Task: estimate the HSE03+SOC result for LiLu2NbO6 (R3).
Answer: lowest optical phonon at the zone centre (negative if imaginary) 110.1 cm⁻¹

Task: estimate the DFT (r2SCAN) result for CeFe₄B₄ (cerium iron boride) (P4₂/n).
Answer: density 7.10 g/cm³, energy above competing phases 58 meV/atom, cohesive energy 5.58 eV/atom and states at Fermi level 0.88 per eV per atom

Task: estimate the PET-OMat-S+D3(BJ) (machine-learned potential) result for MgHgZnSSe2 (Cc).
Answer: volume 24.6 Å³ per atom

Q: What does r²SCAN with HSE06 band edges give for a Mg-on-Sc substitution (Mg_Sc) in Sr₆ScAl(BO₃)₆ (R3̄) (remark: further charges may be stable)?
A: The emission width at 300 K (electron capture at charge 0) is 0.81 eV.

Task: estimate the PET-OMat-S (machine-learned potential) result for Ba3Sn2S7 (I4/mmm).
Answer: lowest optical phonon at the zone centre (negative if imaginary) 28.40 cm⁻¹

Task: estimate the DFT (r2SCAN) result for the (100) facet of BaAuGa intermetallic (P2₁3) (Ga-terminated, with Ba beneath).
Answer: tensile surface stress averaged over directions 0.4 N/m

Task: estimate the MS-B86bl result for Pd₅Au₂Ag intermetallic (Pbam).
Answer: density of states within about 0.4 eV of the Fermi level 1.113 states/eV per atom

Task: estimate the DFT (r2SCAN) result for In2S3 (R-3c).
Answer: highest phonon frequency 341 cm-1, mean phonon frequency 189 cm-1, Debye temperature of the mean phonon frequency 362 K, widest phonon gap 0 cm-1, zero point energy 35.1 meV/atom and isochoric specific heat at 298 K 0.353 J/(g K)